Calculated properties

r2SCAN meta-GGA gives tetragonal ZrAg2 (I4/mmm) an interband imaginary permittivity ε″ at 3 eV of 8.7 and an interband imaginary permittivity ε″ at 5 eV of 9.3. r2SCAN meta-GGA gives tetragonal Ba2Zn4GaSn3 (P-4m2) an interband imaginary permittivity ε″ at 3 eV of 18 and an interband imaginary permittivity ε″ at 5 eV of 5.4. r2SCAN meta-GGA predicts that hexagonal Sr3AuIn3Ge2 (P-62m) has an interband imaginary permittivity ε″ at 0.5 eV of 5.8, an interband imaginary permittivity ε″ at 0.75 eV of 17, an interband imaginary permittivity ε″ at 1 eV of 26, an interband imaginary permittivity ε″ at 1.25 eV of 38, an interband imaginary permittivity ε″ at 1.5 eV of 33 and an interband imaginary permittivity ε″ at 2 eV of 30. r2SCAN meta-GGA gives tetragonal Sr4Mg3Ag (P4/mmm) an interband imaginary permittivity ε″ at 0.5 eV of 69, an interband imaginary permittivity ε″ at 0.75 eV of 21, an interband imaginary permittivity ε″ at 1 eV of 10, an interband imaginary permittivity ε″ at 1.25 eV of 6.3, an interband imaginary permittivity ε″ at 1.5 eV of 5.3 and an interband imaginary permittivity ε″ at 2 eV of 11.